DFT results

CaMgPd [Pnma], (112) surface; r²SCAN; surface energy 0.85 J/m²
BeAgLiSiTe₄ [I4̄, no. 82], bands: hse06, direction: fastest, kelvin: 300, field: 100, length: 50; ensemble Monte Carlo (on r2SCAN's valleys corrected by HSE06); electron mobility along the field by Monte Carlo 160 cm²/(V s)
Hf3Zr13 [Amm2]; r²SCAN; states at the Fermi level per eV per atom of its element (Hf 5d) 0.53; states at the Fermi level per eV per atom of its element (Zr 4d) 0.67
GaAl7N8 [Cm], Mg on Al's site, site 2a at 0.09 0 0.67; r2SCAN with HSE06 band edges (remark: further charges may be stable); zero phonon line (electron capture at charge 0) 4.20 eV; relaxation energy (electron capture at charge 0) 0.60 eV; mean phonon energy (electron capture at charge 0) 73 meV; lower bound on the Huang Rhys factor (electron capture at charge 0) 8.2; classical barrier to nonradiative capture (electron capture at charge 0) 5.36 eV; emission peak if radiative (electron capture at charge 0) 3.60 eV
Ga₂Ir₂La [I4/mmm, no. 139]; LDA; density of states within about 0.2 eV of the Fermi level 0.459 states/eV per atom
Al₂TaTiC₄ (010) surface [C2/m, no. 12], 6.2 Å thick film; LDA (remark: doubtful: the gap is so narrow that the bands may be crossed or inverted); calculated band gap 0.02 eV
Ti₃SiC, (001)-cut slab, approximately 12 Å thick, indexed in the unit cell of the ordered structure; HSE06; work function 4.08 eV
AlAu₃Ba₃ [C2/m, no. 12]; r²SCAN; nearest neighbours (Au–Al) 2.56 Å; nearest neighbours (Au–Au) 3.07 Å; nearest neighbours (Ba–Au) 3.35 Å
NpAgCsCl₆ [Imma, no. 74]; r2SCAN+U; energy above hull 78 meV/atom; density 3.55 g/cm³
V₂ZrSrO₈ [P3̄m1, no. 164], CB electrons; r2SCAN + SOC; Seebeck coefficient at 300 K (doping 1e+18 per cm³) -589 μV/K; Seebeck coefficient at 300 K (doping 1e+19 per cm³) -392 μV/K; Seebeck coefficient at 300 K (doping 1e+20 per cm³) -211 μV/K; Seebeck coefficient at 300 K (doping 1e+21 per cm³) -78 μV/K
InNiIrSc [F4̄3m, no. 216]; optPBE-vdW; lowest optical phonon at the zone centre (negative if imaginary) 115.2 cm⁻¹
Sc4Ta2In3N3 [C2/c]; r²SCAN; resistivity times mean free path along worst axis 132 ×10⁻¹⁶ Ω m²
chalcopyrite zinc tin phosphide, Al_Sn, in the growth regime where the defect forms most readily; r2SCAN with HSE06 band edges; formation energy with Fermi level at valence band top (charge 0) 0.78 eV; formation energy with Fermi level at valence band top (charge -1) 0.82 eV
C₁₀H₁₆O₄S₂ [P1̄, no. 2]; r2SCAN+rVV10 shifted to the HSE06 gap; refractive index at 589 nm (at 36° from a) 1.65; refractive index at 589 nm (at 18° from c) 1.73; refractive index at 589 nm (at 46° from b) 1.76
MnTlSbCl₆ [P312, no. 149]; r2SCAN+U+rVV10; energy above hull 52 meV/atom; density 3.69 g/cm³; formation energy with spin-orbit coupling -1.196 eV/atom
HfZr₃CN₃ [Amm2, no. 38]; PET-MAD-S 1.6 (machine-learned potential); lowest optical phonon at the zone centre (negative if imaginary) 121.9 cm⁻¹